First-principles data

Crystal & Symmetry & System & Functional & Cubic anharmonic force as a percentage of the harmonic force at classical thermal displacements & Γ_4ph as a percentage of Γ_total for heat-carrying phonons & Tunnelling contribution as a percentage of thermal conductivity \\
\hline
ordered Mg0.5Cd0.5O & R-3m, no. 166 & T = 600 K & r²SCAN & 24 & 15 & 11 \\